At the HSE06 hybrid DFT level, VIrRh$_{2}$ (P4/mmm) shows an average DOS within approximately ±0.4 eV of the Fermi level of 0.388 states/eV per atom, a frequency of the highest optical mode at Γ in the computed cell of 289.0 cm-1 and an enthalpy of mixing ΔH$_{mix}$ from the Pm$\bar{3}$m end members VIr$_{3}$ and VRh$_{3}$ of -5.656 meV per atom.
At the r2SCAN meta-GGA level, TaNi2B4 (Immm) (remark: metallic, and in good metals electrons carry most of the heat) shows a B/G ratio of 1.97, a longitudinal acoustic velocity of 7.11 km s⁻¹, a shear sound velocity of 3.92 km s⁻¹, a mean acoustic wave velocity of 4.36 km s⁻¹, a Debye temperature of 635 K and a minimal lattice thermal conductivity (k$_{min}$) of 2.0 W/mK.
According to HSE06 + spin-orbit coupling, Sr$_{2}$Zn$_{2}$As$_{3}$ (C2/m) has a σ/τ in the direction of maximum conductivity at zero doping and T = 600 K of 0.024 ×10¹⁸ per Ω m s, a σ/τ in the direction of maximum conductivity at zero doping and T = 900 K of 0.34 ×10¹⁸ per Ω m s, an undoped σ/τ along the second-best conducting axis at 600 K of 0.013 ×10¹⁸ per Ω m s, an undoped σ/τ along the second-best conducting axis at 900 K of 0.16 ×10¹⁸ per Ω m s, an undoped electrical conductivity normalised by relaxation time τ (third principal axis, 600 K) of 0.0026 ×10¹⁸ per Ω m s and an undoped electrical conductivity normalised by relaxation time τ (third principal axis, 900 K) of 0.030 ×10¹⁸ per Ω m s.
According to r2SCAN meta-GGA, HfMn$_{6}$GaGe$_{5}$ (P6mm) has a calculated E$_{g}$ (with SOC) of 0.00 eV.
At the r2SCAN meta-GGA level, the (0001) surface plane of EuAgP (P6$_{3}$/mmc) (top layer a half-occupied layer of Eu, then AgP) shows an atom-projected moment m of the Eu atoms closest to the surface of 6.91 μB.
At the HSE06 hybrid DFT level, MoAlB$_{4}$ (P6/mmm) shows a V/N of 8.5 A^3/atom.
At the r2SCAN+rVV10 with HSE06 band edges level, P4/nmm SrTiN2(001) on P-4m2 AlInAs2(001) [zincblende (100)] shows a valence band lineup (SrTiN$_{2}$ measured from AlInAs$_{2}$) of 0.67 eV and a conduction band lineup (SrTiN$_{2}$ measured from AlInAs$_{2}$) of 1.19 eV.
According to r2SCAN meta-GGA, Sm2Pt6P3 (I41/amd) has a g(E$_{F}$) of 0.47 per eV per atom.
According to r2SCAN+rVV10, the (0001) surface plane of InGeS$_{3}$ (P$\bar{3}$1m) has an E$_{surf}$ of 0.13 J/m2.
At the r2SCAN+rVV10 level, C$_{10}$H$_{8}$N$_{4}$O$_{2}$ (P$\bar{1}$) shows a first-order pressure coefficient of the electronic gap of -114 meV/GPa, a calculated slope of E$_{g}$ versus the natural logarithm of volume of 1.28 eV, a calculated dE_g^dir/d ln V of 1.39 eV and a modulus of hydrostatic compression of 11.2 GPa.
At the r2SCAN meta-GGA level, CoSe (R3m) shows a largest atomic magnetic moment of 1.18 μB, a saturation magnetisation μ_0M_s of 0.00 T, an absolute spin polarisation at the Fermi level of 0.00 % and an energy advantage of parallel spin alignment over the best alternative arrangement of -19 meV per magnetic atom.
According to r2SCAN meta-GGA, YCoGa (Pnma) has a maximum sphere-projected spin moment of 1.48 μB, a mean spin splitting ⟨ΔE$_{s}$⟩ of the filled bands (topmost 1 eV) of 0.046 eV, a splitting between spin-up and spin-down bands averaged over the bottom 1 eV of empty states of 0.053 eV, a maximum current spin polarization of 16 % and a min E(other magnetic orders) − min E(altermagnetic orders) of 12 meV per magnetic atom.
At the r2SCAN+U+rVV10 level, Mg$_{3}$Co$_{9}$Si$_{16}$O$_{39}$(CN)F$_{9}$ (P1) shows an incompressibility of 38 GPa.
At the r2SCAN meta-GGA level, NiZrGeAs (P4/nmm) (under +0.75% shear between [110] and [001]) shows a total magnetic moment per atom of 0.09 μB/atom.
At the r2SCAN shifted to the HSE06 gap level, Na$_{2}$ZnS$_{2}$ (Ibam) shows a static refractive index n(0) of 2.04, an optical dielectric constant of 4.14, a refractive index n (λ = 589 nm) of 2.11, a long-wavelength birefringence of 0.090, a double refraction for 589 nm light of 0.101 and a reciprocal dispersive power of 18.
According to r2SCAN meta-GGA, Te (R$\bar{3}$) (at 1.5 gigapascals) has a wavenumber of the lowest-lying optical phonon at the Brillouin zone centre (negative if imaginary) of 66.14 cm-1.